Simulation summary

WMo3S8 (P-6m2) by GFN1-xTB (tight binding) (remark: doubtful: it relaxed to a cell whose proportions differ from the given one's by over 8%) → cell volume V (12 atoms) 210.7 Å³
MgAu6Zn5 (Immm, #71) by PBEsol → cell volume V 374.4 Å³, number of atoms in the cell 24, volume per atom 15.60 Å³
La2Ni4AuSi3 (P-4m2) by SevenNet-l3i5 (machine-learned potential) → cell volume V 166.4 Å³, number of formula units Z 1, volume per atom 16.64 Å³
Zr3Ta2Zn3C (P63/mcm) by PBEsol → cell volume V 290.7 Å³, number of atoms in the cell 18
Mg2ZnS3 (Cc) by HSE06 → cell volume V (Z = 4) 522.5 Å³
ThFe2P2 (I4/mmm, #139) by r2SCAN → cell volume V (Z = 2) 153.3 Å³
YB6 (Pm-3m, #221) by LAK → cell volume V (Z = 1) 68.95 Å³
AlInN2 (P3m1, #156) by PBE → cell volume V 53.02 Å³, number of formula units Z 1